Formula & Space group & Method & Result \\
\hline
TiTaC & C2/m & r2SCAN & quadrupole coupling size (Ta) 788 MHz; highest NQR line (Ta) 167 MHz; field gradient Vzz (C) -0.37 ×10²¹ V/m²; field gradient's asymmetry (C) 0.94 \\
MoCr2MnB4 & Pmm2 & r2SCAN & quadrupole coupling size (Mn) 7.06 MHz; highest NQR line (Mn) 2.12 MHz \\
AuInGa$_2$ & P2$_1$/m & r2SCAN & quadrupole coupling size (Ga) 24.9 MHz; highest NQR line (Ga) 12.8 MHz \\
ZrCoPt$_2$ & P4/mmm & r2SCAN & quadrupole coupling size (Co) 39.1 MHz; highest NQR line (Co) 8.37 MHz \\
SrVSeO$_6$ & P$\bar{3}$1c & r2SCAN & quadrupole coupling size (O) 7.64 MHz; highest NQR line (O) 2.26 MHz \\
Ba$_2$CaBi$_2$CuF$_{14}$ & C2/c & r2SCAN+U & quadrupole coupling size (Ca) 2.59 MHz; highest NQR line (Ca) 0.546 MHz; field gradient Vzz (Bi) 14.0 ×10²¹ V/m²; field gradient's asymmetry (Bi) 0.57; quadrupole coupling size (Bi) 143 MHz; highest NQR line (Bi) 23.1 MHz \\
Sc2CoNiAl4 & Amm2 & r2SCAN & quadrupole coupling size (Ni) 6.57 MHz; highest NQR line (Ni) 3.69 MHz \\
KCoCl3 & P63/mmc & r2SCAN+U & quadrupole coupling size (Co) 87.8 MHz; highest NQR line (Co) 18.8 MHz; field gradient Vzz (Cl) -7.49 ×10²¹ V/m²; field gradient's asymmetry (Cl) 0.35; quadrupole coupling size (Cl) 14.8 MHz; highest NQR line (Cl) 7.54 MHz \\
LaLuO$_2$ & R$\bar{3}$m & r2SCAN & quadrupole coupling size (Lu) 1144 MHz; highest NQR line (Lu) 245 MHz; field gradient Vzz (O) -0.54 ×10²¹ V/m²; field gradient's asymmetry (O) 0.00; quadrupole coupling size (O) 0.334 MHz; highest NQR line (O) 0.100 MHz \\
U6Co12Ge4C & Im-3m & r2SCAN & quadrupole coupling size (Ge) 6.64 MHz; highest NQR line (Ge) 1.11 MHz; field gradient Vzz (C) 0.00 ×10²¹ V/m² \\
Hf6N & P-31c & r2SCAN & quadrupole coupling size (N) 0.120 MHz; highest NQR line (N) 0.090 MHz \\
CsSrCu$_2$Cl$_6$ & P$\bar{1}$ & r2SCAN+U+rVV10 & quadrupole coupling size (Sr) 11.0 MHz; highest NQR line (Sr) 1.79 MHz \\
C$_{13}$SbN$_2$H$_{11}$Br$_2$ & Cm & r2SCAN+rVV10 & quadrupole coupling size (Sb) 922 MHz; highest NQR line (Sb) 277 MHz; field gradient Vzz (Br) 20.3 ×10²¹ V/m²; field gradient's asymmetry (Br) 0.19; quadrupole coupling size (Br) 151 MHz; highest NQR line (Br) 76.1 MHz \\
PtCuZn2 & I4/mmm & r2SCAN & quadrupole coupling size (Zn) 7.26 MHz; highest NQR line (Zn) 2.18 MHz \\